Calculated properties

At the r2SCAN + SOC level, NbCoRhZn [F$\bar{4}$3m] shows a cobalt orbital moment m$_{orb}$ for S ∥ a of 0.048 Bohr magnetons and a Co orbital magnetic moment (spin quantization axis along c) of 0.048 Bohr magnetons.